When SrAl2Si2 (P-3m1) is calculated with MACE-MPA-0 (machine-learned potential), the cell volume V (Z = 1) is 112.8 Å³. We ran DFT (r2SCAN) on MgGe₂O₅ (No. 55) and found that its unit cell volume (32 atoms) is 322.6 Å³ and its volume per atom is 10.08 Å³. We ran DFT (PBEsol) on ScPdSi (P-6m2) and found that its unit cell volume (Z = 2) is 96.98 Å³ and its volume per atom is 16.16 Å³. When Co2NiPt7Cu6 (P1) is calculated with MACE-MPA-0 (machine-learned potential), the conventional cell volume is 216.1 Å³ and the number of atoms in the cell is 16. We ran PET-OMat-S (machine-learned potential) on the lithium calcium gallium phosphide LiCaGaP₂ (No. 119) and found that its volume of the conventional unit cell (10 atoms) is 187.5 Å³. We ran DFT (PBE) on Mn2BiBr (P3m1) and found that its conventional cell volume is 100.1 Å³, its number of atoms in the cell is 4 and its volume per atom is 25.02 Å³. We ran PET-OMAD-S (machine-learned potential) on InAs2AlN4 (P3m1) and found that its unit-cell volume is 108.1 Å³, its number of atoms in the cell is 8 and its volume per atom is 13.51 Å³. We ran DFT (r2SCAN) on BAsO₃ (No. 198) and found that its cell volume V is 448.6 Å³ and its number of atoms in the cell is 20. When lanthanum diselenide (No. 100) is calculated with r2SCAN+rVV10, the conventional cell volume (Z = 8) is 622.3 Å³. We ran DFT (PBEsol) on Cu₂FeGeSe₄ (No. 121) and found that its cell volume (Z = 2) is 335.7 Å³. When (H₃O)₂MnF₆ (No. 150) is calculated with r2SCAN+rVV10, the unit cell volume is 126.9 Å³ and the number of atoms in the cell is 15. We ran r2SCAN+SOC on the Pt-Cu compound Pt₂Cu (No. 15) and found that its cell volume (12 atoms) is 170.3 Å³. When the zirconium titanium vanadium silicide Zr₂TiVSi₄ (No. 47) is calculated with PET-MAD-S 1.6 (machine-learned potential), the volume of the unit cell (Z = 1) is 127.0 Å³. When Cu₂GaAlSe₂S₂ (No. 5) is calculated with DFT (r2SCAN), the volume of the conventional unit cell is 320.5 Å³ and the number of formula units Z is 2. When LaFe4P12 (Im-3) is calculated with DFT (PBE), the unit cell volume (Z = 2) is 479.4 Å³. We ran HSEsol on silicon(IV) sulfide (No. 62) and found that its volume of the unit cell (Z = 4) is 264.2 Å³. We ran DFT (r2SCAN) on indium monoantimonide-IV (No. 63) and found that its unit cell volume (Z = 12) is 689.7 Å³. We ran DFT (PBE) on beta-Bi₂Pd and found that its cell volume is 152.9 Å³ and its number of formula units Z is 2. When cesium tetrabromopalladate (No. 123) is calculated with DFT (PBE), the unit-cell volume is 320.4 Å³ and the number of formula units Z is 1. We ran DFT (PBEsol) on the zirconium phosphide Zr₄P (No. 221) and found that its volume of the unit cell (Z = 1) is 114.9 Å³ and its volume per atom is 22.98 Å³. When Na2LiAlF6 (P21/c) is calculated with r2SCAN+rVV10, the cell volume V is 203.6 Å³, the number of formula units Z is 2 and the volume per atom is 10.18 Å³. When the copper tantalum chloride CuTaCl₆ (No. 148) is calculated with DFT (r2SCAN), the cell volume (hexagonal axes) is 544.8 Å³ and the number of atoms in the cell is 24. When Ca₂GeTe₂F₂ (No. 115) is calculated with LC-ωPBE, the volume of the unit cell (Z = 1) is 163.6 Å³. When the potassium tantalum niobium oxide K₃TaNb₂O₉ (No. 8) is calculated with SevenNet-0 (machine-learned potential), the volume of the unit cell (Z = 2) is 404.2 Å³.